Computed values

Ag2HgSnSe4 [I-42m, #121] by HISS => unit cell volume 446.9 Å³, number of formula units Z 2, volume per atom 27.93 Å³
TaReIrAl [F-43m, #216] by r²SCAN => unit cell volume (Z = 4) 240.5 Å³
SbNbSe4 [P-6m2, #187] by PBE+D3(BJ) => unit cell volume 137.1 Å³, number of atoms in the cell 6
NbSe2I2 [P-1, #2] by r²SCAN+rVV10 => unit cell volume 303.2 Å³, number of formula units Z 2